Computed values

CmBO3 (Pnma)
functional: r2SCAN
distance to the next valence band of its spin: 0.62 eV